monoclinic CuAlTe<sub>2</sub> in Pm, electron transport by HSE06 + spin-orbit coupling -> highest power factor over relaxation time (with a coefficient of at least 100 microvolt per K, 300 K) 5.7 ×10¹⁰ W/(m K² s), highest power factor over relaxation time (with a coefficient of at least 100 microvolt per K, 600 K) 24 ×10¹⁰ W/(m K² s)
orthorhombic Sr<sub>2</sub>Al<sub>2</sub>O<sub>5</sub> in Ima2, oxygen self-interstitial (O<sub>i</sub>) by hybrid DFT (HSE06) (remark: further charges may be stable) -> transition level above valence band (-1/-2) 1.06 eV, transition level below conduction band (-1/-2) 3.51 eV
tetragonal TiPd<sub>5</sub>Au<sub>2</sub> in I4/mmm by DFT (r2SCAN) -> mean interband ε2 from 800 to 2500 nm 54
triclinic Li<sub>2</sub>AgPuBr<sub>8</sub> in P-1 by hybrid DFT (HSE06) -> calculated least direct gap 0.96 eV